Computed values

Y2Au (Pnma) was studied in r2SCAN, where its electron phonon coupling lambda equals 0.45, its three lowest branches share of lambda equals 16 %, its superconducting temperature equals 0.42 K, its superconducting temperature anisotropic equals 0.53 K, its superconducting temperature by McMillan's formula equals 0.50 K and its superconducting temperature by Allen and Dynes formula equals 0.51 K. Within PBEsol, CoPd8 (I4/mmm) is found to have an electron phonon coupling lambda (carriers by spin, minority) of 0.42 and a transport electron phonon coupling (carriers by spin, minority) of 0.45. Hf2Nb2Zn (I4/mmm) was studied in r2SCAN, where its electron phonon coupling lambda equals 0.87, its three lowest branches share of lambda equals 31 %, its superconducting temperature equals 6.9 K, its superconducting temperature anisotropic equals 7.6 K, its superconducting temperature by McMillan's formula equals 7.2 K and its superconducting temperature by Allen and Dynes formula equals 7.6 K. Within r2SCAN, LaCu2GaSi (P4/nmm) is found to have an electron phonon coupling lambda of 0.41, a three lowest branches share of lambda of 25 %, a superconducting temperature of 0.34 K, a superconducting temperature anisotropic of 0.38 K, a superconducting temperature by McMillan's formula of 0.39 K and a superconducting temperature by Allen and Dynes formula of 0.40 K. Within PBEsol with spin–orbit coupling, SrPtGe3 (I4mm) is found to have an electron phonon coupling lambda of 0.39, a three lowest branches share of lambda of 29 %, a superconducting temperature of 0.19 K, a superconducting temperature anisotropic of 0.20 K, a superconducting temperature by McMillan's formula of 0.22 K and a superconducting temperature by Allen and Dynes formula of 0.22 K. Experiment gives SrPtGe3 (I4mm) a superconducting temperature of 1 K (BaNiSn3 type, polycrystal, resistivity). Within r2SCAN, Nb6RuIn (Pm-3) is found to have an electron phonon coupling lambda of 0.63, a three lowest branches share of lambda of 14 %, a superconducting temperature of 3.8 K, a superconducting temperature anisotropic of 4.4 K, a superconducting temperature by McMillan's formula of 4.1 K and a superconducting temperature by Allen and Dynes formula of 4.2 K.